First-principles data

Ba₅Nb₄O₁₅ [P3̄m1] by DFT-r2SCAN => percent change in lattice parameter a per 1% change in volume 0.29, Δc/c (%) per 1% ΔV/V 0.43
Er3NiAl3Ge2 [P-62m] by DFT-r2SCAN => percent change in lattice parameter a per 1% change in volume 0.37, Δc/c (%) per 1% ΔV/V 0.27
Ag2HgSiSeS3 [Cm] by DFT-r2SCAN => percent change in lattice parameter a per 1% change in volume 0.20, axial strain εb (%) at a volume strain of 1% 0.46, Δc/c (%) per 1% ΔV/V 0.34
HgCdAsBr [Pmma] by r²SCAN+rVV10 => percent change in lattice parameter a per 1% change in volume 0.10, axial strain εb (%) at a volume strain of 1% 0.07, Δc/c (%) per 1% ΔV/V 0.82
Zr₅S₈ [R3̄m] by DFT-r2SCAN => percent change in lattice parameter a per 1% change in volume 0.27, Δc/c (%) per 1% ΔV/V 0.46
CaFeF5 [P21/c] by r²SCAN+U => percent change in lattice parameter a per 1% change in volume 0.64, axial strain εb (%) at a volume strain of 1% 0.12, Δc/c (%) per 1% ΔV/V 0.28
tetragonal PbTiO3 [P4mm] by DFT-r2SCAN => percent change in lattice parameter a per 1% change in volume -0.12, Δc/c (%) per 1% ΔV/V 1.23
PbSb2O6-type manganese antimonate by r²SCAN+U => percent change in lattice parameter a per 1% change in volume 0.16, Δc/c (%) per 1% ΔV/V 0.67
TiAu₂ [I4/mmm] by DFT-r2SCAN => percent change in lattice parameter a per 1% change in volume 0.36, Δc/c (%) per 1% ΔV/V 0.28